compound & symmetry & method & electron drift velocity at 100 kV/cm [10⁷ cm/s] \\
\hline
ordered BeGe0.5Si0.5As2 & I-4 & ensemble Monte Carlo (on r2SCAN's valleys corrected by HSE06) & 0.75 \\